{"compound": "KCoCl3", "space_group": "Pm-3m", "method": "r2SCAN+U", "calculated density [g/cm³]": 2.90, "signed distance to the hull of all other phases (positive above) [meV/atom]": 33}
{"compound": "beta-NaN3", "method": "r2SCAN", "calculated density [g/cm³]": 1.84, "signed distance to the hull of all other phases (positive above) [meV/atom]": -34, "expt.": "density = 1.846 g/cm³ (F5_1, trigonal)"}
{"compound": "Ca2NiIrO6", "space_group": "P21/c", "method": "r2SCAN", "calculated density [g/cm³]": 6.31, "cohesive energy Ec [eV per atom]": 5.25}
{"compound": "TiOF2", "space_group": "P4mm, #99", "method": "r2SCAN+rVV10", "calculated density [g/cm³]": 2.99, "signed distance to the hull of all other phases (positive above) [meV/atom]": 89, "cohesive energy Ec [eV per atom]": 5.88, "expt.": "TiOF2 (cubic, Pm-3m): density = 3.09 g/cm³ (X-ray diffraction)"}
{"compound": "Sc2CuAl3", "space_group": "Cmcm, #63", "method": "r2SCAN", "calculated density [g/cm³]": 3.81, "signed distance to the hull of all other phases (positive above) [meV/atom]": -2, "cohesive energy Ec [eV per atom]": 4.30, "DOS at the Fermi level [per eV per atom]": 0.64}
{"compound": "NaBiTi2O6", "space_group": "P4mm", "method": "r2SCAN", "calculated density [g/cm³]": 5.57, "cohesive energy Ec [eV per atom]": 5.62, "expt.": "Na0.5Bi0.5TiO3 (alloy, rhombohedral perovskite, R3c): density = 6.01 g/cm³ (ceramic, X-ray density, powder XRD Rietveld)"}
{"compound": "Na11Bi9", "space_group": "I4/m", "method": "r2SCAN", "calculated density [g/cm³]": 6.23, "signed distance to the hull of all other phases (positive above) [meV/atom]": 29, "cohesive energy Ec [eV per atom]": 2.00, "DOS at the Fermi level [per eV per atom]": 0.31}
{"compound": "NiMn2O6", "space_group": "P-31m, #162", "method": "r2SCAN+U", "calculated density [g/cm³]": 4.49, "signed distance to the hull of all other phases (positive above) [meV/atom]": 131}
{"compound": "RbMnBr3", "space_group": "Cmcm, #63", "method": "r2SCAN+U", "calculated density [g/cm³]": 4.18, "expt.": "RbMnBr3 (CsNiCl3 type, P63/mmc): density = 3.98 g/cm³ (298 K, pycnometry)"}
{"compound": "SrMnP2", "space_group": "Amm2, #38", "method": "r2SCAN", "calculated density [g/cm³]": 3.94, "cohesive energy Ec [eV per atom]": 3.93}
{"compound": "Ca5Os2H12", "space_group": "Cm, #8", "method": "r2SCAN", "calculated density [g/cm³]": 4.20, "cohesive energy Ec [eV per atom]": 3.47}
{"compound": "LaTiNbO6", "space_group": "Cm, #8", "method": "r2SCAN", "calculated density [g/cm³]": 4.99, "signed distance to the hull of all other phases (positive above) [meV/atom]": 21, "cohesive energy Ec [eV per atom]": 6.94}